Computed values

Formula; Symmetry; Theory; Result
HfPtGa; P63/mmc; r²SCAN+SOC; "cell volume V (Z = 2) 100.8 Å³; volume per atom 16.79 Å³"
rhombohedral KIO3; -; HSEsol; "cell volume V (hexagonal axes, 15 atoms) 257.7 Å³; volume per atom 17.18 Å³"